Ti5Sn2N4 (P-6m2) by r2SCAN => magnetic moment 0.00 μB per formula unit
Sc2SbTe5 (Pm) by r2SCAN+rVV10 => total magnetic moment 0.00 μB per formula unit
green phase BaYb2CuO5 by BLYP => total spin moment 1.00 μB per formula unit
RbCuScF6 (P312) by r2SCAN (remark: another spin order may be lower) => total spin moment 1.00 μB/formula unit